Calculations on Sr3CaTi4O12 (C2) with r2SCAN shifted to the HSE06 gap yield a photon energy hν at the 1 per micron onset of direct absorption of 3.88 eV, a calculated onset energy in excess of the band gap Eg of 0.27 eV, a photon energy hν at the 10 per micron onset of direct absorption of 4.16 eV, a direct absorption coefficient at 589 nm of 0.00 per μm and a theoretical maximum power conversion efficiency of a 0.5 μm thick solar cell from direct absorption of 0.2 %.
Calculations on Y5Ag (C2/m) with r2SCAN yield a heat of formation of -0.05 eV atom⁻¹.
Calculations on the (10-1) surface of IrV3O9 (C2/c) (ending in O over O) with r2SCAN+U yield a surface energy γ̄ (mean of top and bottom surfaces) of 0.79 J/m², an energy of the lowest unoccupied surface state below the CBM of 0.60 eV and a half the trace of the mean surface stress tensor (tensile positive) of -0.2 N/m.
Calculations on YMg4Zn2 (P4_2/mnm) with r2SCAN yield an interband ε2 at 0.5 eV of 127, an interband ε2 at 0.75 eV of 75, an interband ε2 at 1 eV of 41, an interband ε2 at 1.25 eV of 37, an interband ε2 at 1.5 eV of 33 and an interband ε2 at 2 eV of 17.
Calculations on monoclinic Ag2Mo2O7 (P2_1/c) with r2SCAN shifted to the HSE06 gap yield a long-wavelength limit of the optical refractive index n∞ of 2.35, an optical permittivity ε_opt of 5.51, a real part of the complex refractive index at 589 nm of 2.48, a long-wavelength birefringence of 0.030, a Δn at 589 nm of 0.046 and an Abbe number (νd) of 12.
Calculations on a neutral oxygen-site vacancy (V_O) in Sr3Si2B6O16 (P-1) (site 2i at 0.29 0.98 0.68, O-rich) with r2SCAN yield an energy of formation with atoms fixed at their unrelaxed positions of 6.69 eV and a total magnetic moment change ΔM of 0.0 μ_B.
With HSE06, we obtain for Sr5Cr3O12F (P2_1) an optical permittivity ε_opt of 3.22, a refraction index of 1.80, a birefringence of 0.022, a reflectance R (hν < Eg) of 0.081 and an electronic part of the polarisability (αel) of 32.4 Å³ per formula unit.
With r2SCAN+U shifted to the HSE06 gap, we obtain for Fe2ScSnO6 (P1) a long-wavelength limit of the optical refractive index n∞ of 2.12, an optical permittivity ε_opt of 4.49, a real part of the complex refractive index at 589 nm of 2.21, a long-wavelength birefringence of 0.050, a Δn at 589 nm of 0.057 and a photon energy hν at the 1 per micron onset of direct absorption of 3.17 eV.
Calculations on HfTe (P-6m2) with PBEsol yield a K0 of 112 GPa.
With r2SCAN, we obtain for ThBeAs2 (P2_1/c) a heat of formation of -0.87 eV atom⁻¹.
With vdW-DF-C09, we obtain for PtTaNbTe6 (Cm) (+3% biaxial strain in the (001) plane) a calculated energy gap of 0.00 eV.
Calculations on CoSbAs (P2_1/c) with r2SCAN yield a mean atomic volume of 17.6 Å³/atom.